Calculated properties

Task: estimate the r²SCAN+rVV10, harmonic, at constant volume result for BiScSe₃ [Pnma].
Answer: isochoric heat capacity at 298 K from r2SCAN harmonic lattice dynamics 119.5 J/(mol K)

Task: estimate the PBEsol+DMFT result for NTi₂Zn [P6₃/mmc] (+1.2% [1-100] uniaxial strain).
Answer: electronic heat capacity coefficient 4.908 mJ/(mol K²)

Task: estimate the r²SCAN+rVV10 result for Ag₂As₂BaSr [P-3m1].
Answer: isochoric heat capacity CV at T = 50 K 75.0 J/(mol K), isochoric heat capacity CV at T = 100 K 120.6 J/(mol K), isochoric heat capacity CV at T = 200 K 141.0 J/(mol K), isochoric heat capacity CV at T = 298 K 145.8 J/(mol K), isochoric heat capacity CV at T = 600 K 148.8 J/(mol K) and isochoric heat capacity CV at T = 1000 K 149.4 J/(mol K)

Task: estimate the r²SCAN+rVV10 result for RbEu2Cl6 [P-31m].
Answer: energy above the hull (EAH) 33 meV/atom, crystal binding energy relative to isolated atoms 4.08 eV/atom, total density of states (TDOS) at EF 1.04 per eV per atom, γ_bare 22.14 mJ/(mol K²) and density ρ 3.28 g cm⁻³